DFT (PBEsol) run on cubic rubidium manganese fluoride finished: unit cell volume = 74.47 Å³, number of atoms in the cell = 5, volume per atom = 14.89 Å³
DFT (PBEsol) run on CuH [P63mc] finished: unit cell volume = 31.17 Å³, number of formula units Z = 2
DFT (PBE) run on GaInN2 [P-6m2] finished: volume of the unit cell = 55.54 Å³, number of atoms in the cell = 4
DFT (PBE) run on K2Zn3P2Cl2 [Ima2] finished: volume of the conventional unit cell = 1010 Å³, number of formula units Z = 4
DFT (PBE) run on CuGaW2O8 [P2] finished: cell volume (Z = 1) = 133.5 Å³
SevenNet-l3i5 (machine-learned potential) run on Ta3Sb [Pm-3n] finished: cell volume V = 149.1 Å³, number of formula units Z = 2
r2SCAN meta-GGA run on ZrNi2Ga4 [Pnma] finished: conventional cell volume (Z = 4) = 410.5 Å³
r2SCAN meta-GGA run on Zn2Al2S5 [P21] finished: cell volume V (Z = 2) = 373.9 Å³, volume per atom = 20.77 Å³